Calculated properties

Within PET-MAD-S 1.6+D3(BJ) (machine-learned potential), rhombohedral AuLuH2F2 (#160) is found to have a unit cell volume (hexagonal axes) of 260.3 Å³, a number of atoms in the cell of 18 and a volume per atom of 14.46 Å³.

monoclinic GaRu4Ta2Zr (#12) was studied in r2SCAN meta-GGA, where its unit cell volume (16 atoms) equals 248.0 Å³.

melilite-type Be2LiNa2F7 was studied in r2SCAN meta-GGA, where its unit cell volume equals 271.9 Å³ and its number of formula units Z equals 2.

Within PET-MAD-S 1.6 (machine-learned potential), monoclinic GaSb11 (#8) is found to have a unit cell volume of 723.7 Å³, a number of formula units Z of 2 and a volume per atom of 30.15 Å³.

orthorhombic C4H6O2 (#43) was studied in r²SCAN+D3(BJ) (remark: doubtful), where its unit cell volume (Z = 8) equals 864.6 Å³.

antifluorite magnesium stannide was studied in optB88-vdW, where its unit cell volume (Z = 4) equals 316.0 Å³ and its volume per atom equals 26.34 Å³.

Within PET-OMat-S (machine-learned potential), HfTi2CN2 (P-3m1) is found to have a unit cell volume (6 atoms) of 63.59 Å³.

orthorhombic NbAg3O4 (#31) was studied in r2SCAN meta-GGA, where its unit cell volume (16 atoms) equals 260.8 Å³.

tetragonal GaInS2 (#140) was studied in DFT (PBEsol), where its unit cell volume (16 atoms) equals 355.8 Å³ and its volume per atom equals 22.24 Å³.

Within WC, BaAlCuS3 (Cmcm) is found to have a unit cell volume of 472.3 Å³ and a number of formula units Z of 4.

Within MACE-MPA-0 (machine-learned potential), hexagonal Zn3Hf (#194) is found to have a unit cell volume (Z = 2) of 128.3 Å³.

Ag2ZnSiSSe3 (Cm) was studied in r²SCANh, where its unit cell volume equals 370.3 Å³ and its number of atoms in the cell equals 16.